Simulation summary

Ti5Si2Sb2 [Cmce] / r²SCAN / bulk modulus 122 GPa
α-gallium nitride, $\mathrm{Al_{Ga}}$–$\mathrm{N_{i}}$ / HSE06 / binding energy (positive if they attract) (Al_Ga(0) + N_i(+3) → Al_Ga–N_i(+3)) 0.18 eV / binding energy (positive if they attract) (Al_Ga(0) + N_i(+2) → Al_Ga–N_i(+2)) 0.08 eV / binding energy (positive if they attract) (Al_Ga(0) + N_i(+1) → Al_Ga–N_i(+1)) 0.08 eV / binding energy (positive if they attract) (Al_Ga(0) + N_i(0) → Al_Ga–N_i(0)) 0.15 eV / binding energy (positive if they attract) (Al_Ga(0) + N_i(-1) → Al_Ga–N_i(-1)) 0.33 eV